Computed values

We ran r2SCAN+SOC on electrons in ZnSnSbP (Cc) (remark: The undoped crystal's own electrons and holes change the coefficient by 10 μV/K or more up to 10¹⁸ per cm³ at 900 K, and the second set's often at heavier doping and lower temperature too. Those values hang on the gap, and on giving electrons and holes the same relaxation time. r2SCAN usually makes a gap too narrow. HSE06 gives these bands a gap of 0.91 eV) and found that its peak relaxation-time-normalized power factor at 300 K is 15 ×10¹⁰ W/(m K² s), its peak relaxation-time-normalized power factor at 600 K is 51 ×10¹⁰ W/(m K² s) and its peak relaxation-time-normalized power factor at 900 K is 90 ×10¹⁰ W/(m K² s). When MgMnSn (#129) is calculated with r2SCAN meta-GGA, the net magnetic moment μ is 0.0 μ_B/atom. When Fe3GaO6 (P-1) is calculated with HSE06 hybrid DFT, the volume per atom is 11 A^3/atom. We ran GGA-PBEsol on HgLi2Se2SiTe2 (#42) ([010], [100] shear strain component = +2.4%) (remark: without LO-TO splitting) and found that its highest optical phonon frequency at Γ is 401 cm⁻¹. When Y3VPt12 (P4/mmm) is calculated with r2SCAN meta-GGA, the elastic tensor component C11 is 280 GPa, the elastic tensor component C12 is 160 GPa, the elastic tensor component C13 is 156 GPa, the elastic tensor component C33 is 279 GPa, the elastic tensor component C44 is 97.6 GPa and the elastic tensor component C66 is 100 GPa. When As2BaNa2Sr (#115) is calculated with HISS, the theoretical VBM–CBM gap is 1.8 eV. We ran r2SCAN meta-GGA on the (11-20) surface of La2PtSe (P63/mmc) (6.2 Å film) and found that its surface energy is 0.9 J m-2. When NiAgCuAl (Pmmm) is calculated with EAM (force field) (remark: doubtful: it relaxed to a cell whose proportions differ from the given one's by over 8%; without LO-TO splitting), the highest optical phonon frequency at Γ is 281 cm⁻¹. We ran r2SCAN meta-GGA on vacancy-assisted diffusion of substitutional lanthanum on hafnium sites in polar orthorhombic hafnia (charge state -5) (remark: The r2SCAN search in 96 sites also met a path whose top is at only about 2.7 eV) and found that its Em in the (0 1 0) plane is 3.16 eV, its maximum saddle-point energy of jumps in which the solute moves is 2.93 eV and its upper bound to the energy barrier for migration in three dimensions is 4.43 eV. We ran r2SCAN meta-GGA on As5BIn4 (#160) and found that its min. optical phonon freq. at Γ (imag. as negative) is 32.91 cm⁻¹. We ran r2SCAN+rVV10 on BaMgS2 (Cmcm) and found that its Ba 5p orbital occupancy per atom is 6.0, its occupied Ba 5p band centre relative to the VBM is -11.89 eV, its S 3p orbital occupancy per atom is 5.5 and its occupied S 3p band centre relative to the VBM is -1.47 eV. When B4Re4Y (#137) is calculated with r2SCAN meta-GGA, the mean atoms-in-molecules (AIM) charge on Y is 1.73 e, the mean atoms-in-molecules (AIM) charge on Re is 0.12 e and the mean atoms-in-molecules (AIM) charge on B is -0.55 e. When P2PtSi3 (#1) is calculated with r2SCAN+SOC (remark: The undoped crystal's own electrons and holes change the coefficient by 10 μV/K or more up to 10¹⁹ per cm³ at 900 K, and the second set's often at heavier doping and lower temperature too. Those values hang on the gap, and on giving electrons and holes the same relaxation time. r2SCAN usually makes a gap too narrow. HSE06 gives these bands a gap of 1.00 eV), the ratio of electrical conductivity to relaxation time at 600 K without doping is 0.0059 ×10¹⁸ per Ω m s and the ratio of electrical conductivity to relaxation time at 900 K without doping is 0.11 ×10¹⁸ per Ω m s. When WAl6 (Cmcm) is calculated with GGA-PBEsol, the heat of formation is 0.0 eV atom⁻¹. We ran r2SCAN+rVV10 on P21/c Ca3WO6(001) on F-43m GaAs(100), fit 2 and found that its ideal work of separation is 1.45 J m-2, its shortest nearest-neighbor distance across the interface is 1.86 Å and its interface dipole potential step ΔV is -2.33 eV. We ran r2SCAN meta-GGA on AgIrO4 (#2) and found that its B/G is 2.52, its vl is 4.16 km s⁻¹, its transverse sound velocity is 2.12 km s⁻¹, its vm is 2.38 km s⁻¹, its θD is 307 K and its κL,min is 0.88 W/m-K.